* BaInGe (P6_3/mmc, hexagonal): DFT (r2SCAN) per-atom electron population of the occupied Ge(4s) states 1.5, Ge 4s-band center vs. E_F (occupied states) -8.41 eV, per-atom electron population of the occupied Ge(4p) states 3.3, Ge 4p-band center vs. E_F (occupied states) -2.34 eV
* Heusler TbPd2Sn: DFT (r2SCAN) per-atom electron population of the occupied Sn(5p) states 2.9, Sn 5p-band center vs. E_F (occupied states) -3.03 eV
* TlBa2PaO6 (C2/m, monoclinic): DFT (r2SCAN) per-atom electron population of the occupied Tl(6s) states 0.8, DOS-weighted average of E − E_VBM over occupied Tl 6s states -5.47 eV, per-atom electron population of the occupied Tl(6p) states 0.8, DOS-weighted average of E − E_VBM over occupied Tl 6p states -3.07 eV, per-atom electron population of the occupied Ba(5p) states 5.9, DOS-weighted average of E − E_VBM over occupied Ba 5p states -11.19 eV
* La3TaPd12 (P4/mmm): DFT (r2SCAN) per-atom electron population of the occupied La(5d) states 2.2, La 5d-band center vs. E_F (occupied states) -3.16 eV, per-atom electron population of the occupied La(4f) states 0.3, La 4f-band center vs. E_F (occupied states) -2.72 eV, per-atom electron population of the occupied Ta(5d) states 3.6, Ta 5d-band center vs. E_F (occupied states) -3.64 eV
* Zr2AlSi3 (Amm2): DFT (r2SCAN) per-atom electron population of the occupied Zr(4d) states 3.4, Zr 4d-band center vs. E_F (occupied states) -2.39 eV, per-atom electron population of the occupied Al(3p) states 2.0, Al 3p-band center vs. E_F (occupied states) -3.56 eV, per-atom electron population of the occupied Si(3p) states 2.8, Si 3p-band center vs. E_F (occupied states) -3.36 eV
* Na2Sr3NpO6 (C2/m, monoclinic): r2SCAN+U per-atom electron population of the occupied Np(6d) states 1.5, DOS-weighted average of E − E_VBM over occupied Np 6d states -3.19 eV, per-atom electron population of the occupied Np(5f) states 3.7, DOS-weighted average of E − E_VBM over occupied Np 5f states -0.80 eV, per-atom electron population of the occupied O(2p) states 5.1, DOS-weighted average of E − E_VBM over occupied O 2p states -2.46 eV
* C12H22Er2O23 (P1): r2SCAN+rVV10 per-atom electron population of the occupied O(2p) states 4.8, DOS-weighted average of E − E_VBM over occupied O 2p states -3.25 eV
* Ba2SnSe3F2 (Pnma): r2SCAN+rVV10 per-atom electron population of the occupied Ba(5p) states 6.0, DOS-weighted average of E − E_VBM over occupied Ba 5p states -11.47 eV, per-atom electron population of the occupied Sn(5s) states 1.2, DOS-weighted average of E − E_VBM over occupied Sn 5s states -7.64 eV, per-atom electron population of the occupied Sn(5p) states 1.7, DOS-weighted average of E − E_VBM over occupied Sn 5p states -3.00 eV
* ScHf2Ni4Si4 (Immm, orthorhombic): DFT (r2SCAN) per-atom electron population of the occupied Sc(3d) states 2.0, Sc 3d-band center vs. E_F (occupied states) -2.22 eV, per-atom electron population of the occupied Hf(5d) states 3.2, Hf 5d-band center vs. E_F (occupied states) -3.20 eV, per-atom electron population of the occupied Ni(3d) states 8.8, Ni 3d-band center vs. E_F (occupied states) -2.47 eV
* W2Mn2Fe2GaAl (P-4m2, tetragonal): DFT (r2SCAN) per-atom electron population of the occupied W(5d) states 5.1, W 5d-band center vs. E_F (occupied states) -2.83 eV, per-atom electron population of the occupied Mn(3d) states 5.9, Mn 3d-band center vs. E_F (occupied states) -2.11 eV, per-atom electron population of the occupied Fe(3d) states 6.8, Fe 3d-band center vs. E_F (occupied states) -2.59 eV
* Ba5Y8Ni4O21 (I4/m): r2SCAN+U per-atom electron population of the occupied Ba(5p) states 5.9, DOS-weighted average of E − E_VBM over occupied Ba 5p states -11.33 eV, per-atom electron population of the occupied Y(4d) states 1.3, DOS-weighted average of E − E_VBM over occupied Y 4d states -2.97 eV, per-atom electron population of the occupied Ni(3d) states 8.2, DOS-weighted average of E − E_VBM over occupied Ni 3d states -3.03 eV
* La4Ni2Ag3 (P2/m, monoclinic): DFT (r2SCAN) per-atom electron population of the occupied Ag(4d) states 9.7, Ag 4d-band center vs. E_F (occupied states) -5.00 eV
* Cs2LaCu3F12 (R-3m, rhombohedral): DFT (r2SCAN) per-atom electron population of the occupied Cu(3d) states 8.9, Cu 3d-band center vs. E_F (occupied states) -3.25 eV, per-atom electron population of the occupied F(2p) states 5.7, F 2p-band center vs. E_F (occupied states) -4.13 eV
* ScZrCu4Al2 (P4/mmm, tetragonal): DFT (r2SCAN) per-atom electron population of the occupied Sc(3d) states 2.1, Sc 3d-band center vs. E_F (occupied states) -2.42 eV, per-atom electron population of the occupied Zr(4d) states 3.4, Zr 4d-band center vs. E_F (occupied states) -2.68 eV, per-atom electron population of the occupied Cu(3d) states 9.7, Cu 3d-band center vs. E_F (occupied states) -3.63 eV
* Ca28Al11 (Imm2): DFT (r2SCAN) per-atom electron population of the occupied Al(3p) states 3.8, Al 3p-band center vs. E_F (occupied states) -0.98 eV
* Ag5Ga (C2/m, monoclinic): DFT (r2SCAN) per-atom electron population of the occupied Ag(4d) states 9.8, Ag 4d-band center vs. E_F (occupied states) -4.97 eV, per-atom electron population of the occupied Ga(4s) states 1.5, Ga 4s-band center vs. E_F (occupied states) -6.35 eV, per-atom electron population of the occupied Ga(4p) states 2.7, Ga 4p-band center vs. E_F (occupied states) -3.25 eV